crystal  space group  theory  result
WMoTe4  P-6m2  rev-vdW-DF2  cell volume 152.5 Å³; number of formula units Z 1
KCoCrSe₃  P2₁/m, monoclinic  DFT (r2SCAN)  cell volume 289.8 Å³; number of atoms in the cell 12
Li₂Sr₃Hf₈N₁₂  R3̄m, rhombohedral  DFT (r2SCAN)  cell volume (hexagonal axes) 933.8 Å³; number of formula units Z 3; volume per atom 12.45 Å³
Ba2Mg16In  R3m  DFT (r2SCAN)  cell volume (hexagonal axes, 57 atoms) 1506 Å³
BaSn₂  Pnma, orthorhombic  DFT-PBEsol  cell volume 820.0 Å³; number of atoms in the cell 24; volume per atom 34.17 Å³
Ta5W4Al  P4/mmm  DFT (r2SCAN)  cell volume 168.0 Å³; number of atoms in the cell 10
Ag5CuSn2  Pm  MACE-MPA-0 (machine-learned potential)  cell volume (Z = 1) 149.2 Å³
Ta₂O₃  C2/c, monoclinic  DFT-PBEsol  cell volume (20 atoms) 222.9 Å³; volume per atom 11.15 Å³
MgGa2Ge2O8  P21/c  hybrid DFT (HSE06)  cell volume (Z = 2) 333.8 Å³; volume per atom 12.84 Å³
wurtzite BeTe  P63mc  r2SCAN+rVV10  cell volume 90.20 Å³; number of formula units Z 2
MoAuGeP₃  R3m, rhombohedral  r2SCAN+rVV10  cell volume (hexagonal axes) 336.4 Å³; number of formula units Z 3
La₂CSe  R3̄m, rhombohedral  hybrid DFT (HSE06)  cell volume (hexagonal axes) 295.8 Å³; number of atoms in the cell 12; volume per atom 24.65 Å³
YTeCl  P2₁/m, monoclinic  vdW-DF-cx  cell volume (12 atoms) 399.1 Å³; volume per atom 33.26 Å³
HfTi₃As₂  I4mm, tetragonal  DFT (r2SCAN)  cell volume 199.4 Å³; number of formula units Z 2
WO2F2  Cmcm  r2SCAN+rVV10  cell volume (Z = 4) 246.9 Å³
Ga₂AsSeBr  Pmn2₁, orthorhombic  hybrid DFT (HSE06)  cell volume (10 atoms) 284.8 Å³